ErVS4 in I4_1/amd by r2SCAN (remark: another spin order may be lower) → magnetic moment 3.0 μB per formula unit
Ba3Ir4Pb4 in I-43m by PBEsol → magnetic moment 0.00 μB per formula unit
Rb2CuInCl6 in R-3m by r2SCAN+rVV10 → magnetic moment 0.00 μB per formula unit
AgHg2BSe4 in I-4 by r2SCAN+rVV10 → magnetic moment 0.00 μB per formula unit
VO2F in Pmn2_1 by r2SCAN+U+rVV10 → magnetic moment 0.00 μB per formula unit
Ag6CdO8 in Fm-3m by r2SCAN → magnetic moment 0.00 μB per formula unit
Ce2BiN2 in I4/mmm by r2SCAN → magnetic moment 0.00 μB per formula unit
Zr2Se3 in C2/m by r2SCAN+rVV10 → magnetic moment 0.00 μB per formula unit
1T-IrTe2 by r2SCAN+D4 → magnetic moment 0.00 μB per formula unit
RhAl5 in I4/mcm by r2SCAN → magnetic moment 0.00 μB per formula unit
La4Se7S in P1 by r2SCAN+D4 → magnetic moment 0.00 μB per formula unit
LiYMgF6 in P312 by r2SCAN → magnetic moment 0.00 μB per formula unit
Cs2Hg2ZnPo4 in C222 by r2SCAN+rVV10 → magnetic moment 0.00 μB per formula unit
Co3TiO5 in C2 by r2SCAN+U (remark: the magnetic order is undecided) → magnetic moment 0.00 μB per formula unit
PbTi2SnO6 in Amm2 by r2SCAN+U → magnetic moment 0.00 μB per formula unit
NaCa4(BO3)3 in C2 by r2SCAN → magnetic moment 0.00 μB per formula unit